When triclinic V₂NiO₆ is calculated with r²SCAN+U, the minimum optical phonon frequency at q = 0 is 112 cm⁻¹.